First-principles data

DFT (r2SCAN) run on Ba4Mg3Ag2 [C2/m] finished: magnetization = 0.006 T, spin polarisation at the Fermi level = 4 %